Simulation summary

Ra3Al2Sn2 [Immm] by r²SCAN -> density 5.96 g/cm^3, E_hull (compound itself excluded from the hull) -15 meV/atom, cohesive energy per atom 3.10 eV per atom, density of states at the Fermi level 0.32 per eV per atom
Ga1 In1 Se2 [R3m] by r²SCAN+rVV10 -> density 5.30 g/cm^3, E_hull (compound itself excluded from the hull) 28 meV/atom, cohesive energy per atom 3.41 eV per atom